Computed values

triclinic BiCuMo₂O₈ (P1); DFT (r2SCAN) (remark: signs depend on the cell's orientation); piezoelectric strain tensor component d21 0.1 pC/N; piezoelectric strain tensor component d22 2.6 pC/N; piezoelectric strain tensor component d23 -9.4 pC/N; piezoelectric strain tensor component d24 -5.4 pC/N; piezoelectric strain tensor component d25 -8.8 pC/N; piezoelectric strain tensor component d26 -7.3 pC/N
trigonal ScMgB (P3̄m1); DFT (r2SCAN); wavelength at the reflectance minimum 400 nm; reflectance at the dip 40 %
(112̄0) rhombohedral Sr₂CuO₂Br surface (R3̄m), t_film = 8.0 Å; DFT-PBEsol; conduction band minimum below the vacuum level 1.68 eV
Ge3As4 (P63/m); PET-MAD-S 1.6 (machine-learned potential); cell volume per atom 27.1 Å³ per atom
cubic Pd₃In (Pm3̄m); PBEsol+DMFT; largest long-lived d-shell local moment in the paramagnetic state 0.027 μB; largest instantaneous d-shell moment m_inst 0.672 μB; QP mass enhancement 1.053
tetragonal Y₄AlSb₅ (I4/m); hybrid DFT (HSE06); calculated band gap Eg 0.00 eV
orthorhombic NiPt₃ (Cmmm); DFT (r2SCAN); ε2^inter(0.5 eV) 135; ε2^inter(0.75 eV) 71; ε2^inter(1 eV) 46; ε2^inter(1.25 eV) 39; ε2^inter(1.5 eV) 31; ε2^inter(2 eV) 21
YPuO5 (C2/c); DFT (r2SCAN); calculated direct band gap 1.80 eV; calculated Eg (with SOC) 1.40 eV
monoclinic C₇H₉BO₃ (P2₁/c); r2SCAN+rVV10; number of electrons in occupied 2p states per C atom 2.8; DOS-weighted average of E − E_VBM over occupied C 2p states -4.58 eV; number of electrons in occupied 1s states per H atom 0.6; DOS-weighted average of E − E_VBM over occupied H 1s states -5.71 eV; number of electrons in occupied 2p states per B atom 1.3; DOS-weighted average of E − E_VBM over occupied B 2p states -5.28 eV
α-tin monoxide, Li_Sn; hybrid DFT (HSE06); charge-state transition level (0/-1) referenced to the VBM 0.11 eV
Ag2In4Ni2Bi3Sb (C2); r2SCAN+rVV10; density of states within about 0.4 eV of the Fermi energy 0.442 states/eV per atom
hexagonal SrNi₃Si₂ (P6₃/mmc); DFT (r2SCAN); reflectance at 450 nm 38 %; reflectance at 550 nm 50 %; reflectance at 633 nm 59 %; reflectance at 650 nm 61 %
tetragonal Sr₂CaSiO₅ (P4/ncc); hybrid DFT (HSE06); calculated direct band gap 5.48 eV; calculated Eg (with SOC) 5.47 eV
monoclinic Rb₂Au₂ThSe₄ (C2/m); r2SCAN+rVV10; distance to the convex hull 53 meV atom⁻¹; crystal binding energy relative to isolated atoms 4.14 eV atom⁻¹; density ρ 7.28 g/cm³; ΔHf (incl. SOC) -1.192 eV atom⁻¹
hexagonal Ni₃AuIn₂ (P6/mmm); DFT (r2SCAN); E_form -0.05 eV atom⁻¹
monoclinic Sr₂InF₇ (P2₁/c); DFT (r2SCAN); per-axis rms displacement of Sr atoms from equilibrium at 0 K 0.040 Å; per-axis rms displacement of In atoms from equilibrium at 0 K 0.034 Å; per-axis rms displacement of F atoms from equilibrium at 0 K 0.064 Å
Bi2O2Te (Amm2); Meep, on r2SCAN with the gap of HSE06; wire-grid extinction ratio (ER) at λ = 365 nm 44.5 dB; wire-grid polarizer transmittance at 365 nm 61 %
Sc2Cu3Al5 (Cmc21); DFT (r2SCAN); partial DOS of Sc 3d states at EF per eV and Sc atom 0.77; partial DOS of Cu 3d states at EF per eV and Cu atom 0.066; partial DOS of Al 3p states at EF per eV and Al atom 0.27
ZrCl (R-3m); r2SCAN+rVV10; partial DOS of Zr 4d states at EF per eV and Zr atom 0.43; partial DOS of Cl 3p states at EF per eV and Cl atom 0.006
monoclinic Cs₂BaThS₄ (P2/m); r2SCAN+rVV10; ⟨q_Bader⟩(Cs) 0.79 e; ⟨q_Bader⟩(Ba) 1.46 e; ⟨q_Bader⟩(Th) 2.37 e; ⟨q_Bader⟩(S) -1.35 e
tetragonal La₂MnGa₁₀ (I4/mmm); DFT (r2SCAN); E_form -0.46 eV atom⁻¹
hexagonal La₃AuSnS₇ (P6₃), valence-band holes; r2SCAN + spin-orbit coupling; highest power factor normalised by the relaxation time at room temperature 5.8 ×10¹⁰ W/(m K² s); highest power factor normalised by the relaxation time at 600 K 11 ×10¹⁰ W/(m K² s); highest power factor normalised by the relaxation time at 900 K 13 ×10¹⁰ W/(m K² s)
orthorhombic C₁₀H₈ClN (Pca2₁); r2SCAN+rVV10; cell volume per atom 10.1 Å³ per atom
orthorhombic Ba₂SrGa₂Si₂ (Immm); DFT (r2SCAN); elastic constant C11 102 GPa; elastic constant C12 13.1 GPa; elastic constant C13 17.9 GPa; elastic constant C22 70.7 GPa; elastic constant C23 21.5 GPa; elastic constant C33 65.6 GPa
monoclinic Y₄AlSi₄ (C2/m); DFT (r2SCAN); elastic constant C46 6.9 GPa
C2/c Ba2ZnO3(001) on P63/mmc CuAlO2(10-10); r2SCAN+rVV10; ideal work of separation 1.01 J/m²; shortest nearest-neighbor distance across the interface 1.82 Å; interface dipole potential step ΔV -1.68 eV
La5AlSi2O13 (Pm); DFT (r2SCAN); energy offset between the first and second valence bands 0.26 eV
rhombohedral Sc₇NiI₁₂ (R3̄), neutral Iᵢ, supercell size: 40 atoms, reference: pure elements; DFT-PBEsol; formation enthalpy 0.55 eV
fcc Au(111)/tetragonal SnO₂(100) stack, lattice match 3; r2SCAN+rVV10 with HSE06 band edges (remark: this method failed a lab check: a barrier's change between two metals on one substrate); Ec − EF at the interface -0.200 eV; EF − Ev at the interface 3.05 eV; vs expt.: Au on SnO2: Schottky barrier for electrons = 0.98 eV (298 K, photoresponse)
orthorhombic Rh₆AuGa₅ (Cmmm); DFT (r2SCAN); partial DOS of Rh 4d states at EF per eV and Rh atom 0.31; partial DOS of Au 5d states at EF per eV and Au atom 0.14; partial DOS of Ga 4s states at EF per eV and Ga atom 0.011; partial DOS of Ga 4p states at EF per eV and Ga atom 0.086
monoclinic RbNaTiO₃ (C2/c), T = 300 K; DFT (r2SCAN); frequency ω at which the normalized cumulative κL of 100 nm grains reaches 50% 100 cm⁻¹; frequency ω at which the normalized cumulative κL of 100 nm grains reaches 90% 462 cm⁻¹
cubic BP(100)/tetragonal LaOF(001) stack, lattice match 2; r2SCAN+rVV10; shortest nearest-neighbor distance across the interface 1.43 Å